Computed values

SnB2O3F2 (P31m), O_i
functional: r2SCAN+rVV10 with HSE06 band edges
remark: further charges may be stable
no. of unpaired electrons for defect charge 0: 0.00
no. of unpaired electrons for defect charge -1: 1
no. of unpaired electrons for defect charge -2: 0.00

GaTaO4 (gallium tantalate) (Cmmm)
functional: RS-DDH
calculated lowest direct bandgap: 4.036 eV

PuRuB4 (Cmmm)
functional: r²SCAN
magnitude of ms(Pu) with SOC: 4.02 μB

F-43m GaSb(110) on P-4m2 AlInAs2(112) [zincblende (110)], fit 2
functional: r2SCAN+rVV10 with dielectric-dependent hybrid r2SCAN band edges
remark: not checked against measurements
valence band lineup (GaSb measured from AlInAs2): 0.93 eV
conduction band lineup (GaSb measured from AlInAs2): -0.09 eV

Pm-3m LaPd3(111) on P6/mmm YCu5(0001)
functional: r2SCAN+rVV10
ideal work of separation (W_sep): 3.07 J m⁻²
smallest cross-interface atomic separation: 2.63 Å
contact potential Vc: -1.08 eV

MnN2O2 (P-3m1)
functional: r2SCAN+rVV10
volume: 12 Å³ per atom

V3S4 (trivanadium tetrasulfide) (C2/m), S 2p photoelectron line, reference: 2H-TaS2, in space group 194
functional: r²SCAN
binding energy with respect to EF: 161.62 eV
core-level shift: 0.81 eV
initial-state CLS: 0.66 eV
core-level shift due to final-state effects: 0.15 eV

orthorhombic LiB3O5(100) with a hexagonal CdSe(11-20) overlayer
functional: r2SCAN+rVV10
ideal work of separation (W_sep): 0.305 J m⁻²
smallest cross-interface atomic separation: 2.27 Å
interface dipole Δ: 0.835 eV

RbIn2NpCl6 (R3)
functional: r2SCAN+U
n(Np 5f) per atom summed over filled states: 4.2
mean energy of the filled neptunium 5f states measured from the valence band edge: -0.26 eV
n(Cl 3p) per atom summed over filled states: 5.5
mean energy of the filled chlorine 3p states measured from the valence band edge: -3.12 eV

WPd3 (P6_3/mmc), on the lattice of WRh3
functional: PET-OMat-S (machine-learned potential)
frequency of the lowest Γ-point optical mode (negative values denote imaginary frequencies): 76.66 cm⁻¹

Ag2HgSeBr2 (Cmc21)
functional: r2SCAN+rVV10
me* along c: 0.26 m_0
b-axis electron effective mass: 0.26 m_0
electron effective mass me* along the a direction: 0.38 m_0

LaNi2Rh3 (P6/mmm), (11-21) surface
functional: the study of adsorption in HSE06+D4 (starting from r2SCAN's structures)
ΔE_O* (HSE06+D4): -0.74 eV
ΔE_N* (HSE06+D4): -0.98 eV
ΔE_N* − ΔE_O* at the HSE06-D4 level: -0.24 eV

CsK2TaPo4 (I-42m)
functional: r2SCAN+rVV10
remark: One compound that might be among its lowest competing phases, Ta21Po13 (structure by analogy, space group P6mm, with 136 atoms in its primitive cell), went uncalculated, so the energy above the hull may be too low
convex hull distance ΔE_hull: 22 meV/atom

film of CuAu(101) on MgO(110)
functional: r2SCAN+rVV10
remark: this method failed a lab check: a work of adhesion's change between two substrates
separation work: 1.36 J m⁻²
W_adh (upper limit 2 × metal surface energy): 1.36 J m⁻²
wetting angle: 92 deg

NaCl-type barium telluride
functional: the relaxation of a second structure type (r2SCAN)
DFT bandgap difference (zinc blende minus original structure): 0.94 eV
volume difference of the zinc-blende polymorph relative to the original structure: 36.0 %

Sr2InGeSe5 (Cmc2_1)
functional: r2SCAN+rVV10
ωp: 2.17 eV
rms Fermi velocity ⟨v_F²⟩^(1/2): 7.89 ×10⁵ m/s
product of electrical resistivity ρ and carrier mean free path λ: 86.1 ×10⁻¹⁶ Ω m²
lowest plasma frequency ωp: 0.63 eV
largest principal plasma frequency: 3.62 eV
resistivity × MFP along the best axis: 32.5 ×10⁻¹⁶ Ω m²

GdNi2Sn (Fm-3m)
functional: r²SCAN
remark: the magnetic order is undecided
largest local moment: 7.03 μB
saturation magnetization: 0.00 T
Fermi-level spin polarization magnitude: 0.00 %
energy gain of the FM state over the most stable alternative spin configuration: -2 meV per magnetic atom

Y6Te3Se2S (C2/m)
functional: r2SCAN+rVV10
shortest Y–S bond length: 2.68 Å
shortest Y–Se bond length: 2.87 Å
shortest Y–Te bond length: 3.07 Å

Ti2WPd (P4/mmm)
functional: r²SCAN
electronic density of states at the Fermi level N(EF): 0.63 per eV per atom

MgFe3Al9 (C2/m)
functional: r²SCAN
shortest Fe–Al bond length: 2.48 Å
shortest Mg–Al bond length: 3.02 Å

Cs2UO2Cl4 (dicesium uranyl tetrachloride) (C2/m), V_U[0], 36-atom cell, from the pure elements
functional: AM05
remark: doubtful: it includes the strain energy of another functional's geometry
formation energy: 13.9 eV

Ba3CdTa2O9 (barium cadmium tantalate) (P-3m1), Cd_Ba, site 1a at 0 0 0
functional: HSE06
(0/+2) charge transition level above the VBM: 0.95 eV
(0/+2) charge transition level below the CBM: 4.14 eV
(-1/0) charge transition level above the VBM: 3.96 eV
(-1/0) charge transition level below the CBM: 1.14 eV
(-2/-1) charge transition level above the VBM: 4.00 eV
(-2/-1) charge transition level below the CBM: 1.09 eV

Rb4TlLa3S8 (R-3m)
functional: r2SCAN+rVV10
mn* parallel to the (001) plane: 0.23 m_0
me* along c: 0.62 m_0

Na4AuBi (I4_1/amd)
functional: HSE06
calculated Eg (direct): 0.70 eV

Ba3Nb2TiO9 (P-3m1), at 5 GPa
functional: PBEsol
density of electronic states g(E) within roughly 0.4 eV on either side of the Fermi level: 0.220 states/eV per atom

Hf2Ti3Bi2 (C2/m)
functional: r²SCAN
bulk modulus: 96 GPa

Pna21 CdP2(100) on P-31m CaSb2O6(10-12)
functional: r2SCAN+rVV10
ideal work of separation (W_sep): 1.26 J m⁻²
smallest cross-interface atomic separation: 1.61 Å
interface dipole Δ: -0.516 eV

Zr2Co3Si5 (Ibam)
functional: r²SCAN
net spin moment: 0.0 μB/atom

As2Se3 (arsenic selenide) (R-3m)
functional: HSE06+D3
calculated band gap: 0.6 eV
experimental value: As2Se3 (amorphous): optical gap = 1.7 eV (optical absorption edge)

CrVO4-type thallium(III) phosphate, electrons in the conduction band
functional: HSE06 with spin–orbit coupling
maximum power factor per unit relaxation time (PF/τ) at 300 K: 2.4 ×10¹⁰ W/(m K² s)
maximum power factor per unit relaxation time (PF/τ) at 600 K: 6.7 ×10¹⁰ W/(m K² s)
maximum power factor per unit relaxation time (PF/τ) at 900 K: 12 ×10¹⁰ W/(m K² s)

HfSiO4 (I41/amd), Si on Hf's site next to a vacancy of Hf
functional: HSE06
spin magnetic moment in the 0 charge state: 2 μB
spin magnetic moment in the -1 charge state: 1 μB
spin magnetic moment in the -2 charge state: 0 μB

Sr3Si2As4 (C2/c), H_i, in the growth that favours it most
functional: r2SCAN+rVV10 with HSE06 band edges
formation energy E_f of the defect with charge +1 for a Fermi level at the top of the valence band: 0.55 eV
formation energy E_f of the defect with charge -1 for a Fermi level at the top of the valence band: 2.48 eV